Simulation summary

Crystal & Space group & Functional & Result \\
\hline
Cs$_{4}$NaSnWO$_{3}$F$_{9}$ & P2$_{1}$/m, #11 & r2SCAN meta-GGA & unit cell volume 697.3 Å³; number of atoms in the cell 38 \\
AgHgSCl & Pmma, #51 & r2SCAN meta-GGA & unit cell volume (16 atoms) 410.4 Å³ \\